First-principles data

Crystal & Space group & Method & Result \\
\hline
SnTi2W & Cmcm & r2SCAN & volume 17.2 Å³ per atom \\
Gd3O6Sc & Cmc21 & r2SCAN & elastic stiffness C11 228 GPa; elastic stiffness C12 92.3 GPa; elastic stiffness C13 83.2 GPa; elastic stiffness C22 250 GPa; elastic stiffness C23 68.7 GPa; elastic stiffness C33 310 GPa \\